First-principles data

We ran PET-MAD-S 1.6 (machine-learned potential) on CaSiF6 in Fm-3m and found that its mean atomic volume is 15 Å³/atom.